First-principles data

Crystal	Symmetry	System	Theory	Heat of formation [eV atom⁻¹]	measured
O18Ra9Sn4	P4/m	-	r2SCAN	-2.42	-
BiGeKS4	P21/c	-	r2SCAN+rVV10	-0.76	-
La2YCu3O6	C2/m	-	PBEsol	-2.38	-
Sc2In2GaN5	C2/m	-	PET-OMat-S (machine-learned potential)	-0.64	-
Ba4O12RuSn2Ti	R-3m	-	PBEsol	-2.42	-
AsBaHMg	P4/nmm	-	HSE06	-0.94	-
UN	Fm-3m	-	r2SCAN	-1.55	formation enthalpy = -290 kJ/mol, or -1.5028 eV/atom (298.15 K)
Ba(YxLa1−x)2PdO5 (x = 0.25)	P4/mbm	chemically disordered alloy	r2SCAN	-2.90	-